compound & symmetry & method & real part of the relative permittivity at 633 nm & imaginary relative permittivity (2nk) at 633 nm \\
\hline
La$_4$PtTe$_2$S & P2/m & r2SCAN+rVV10 & 1.8 & 4.5 \\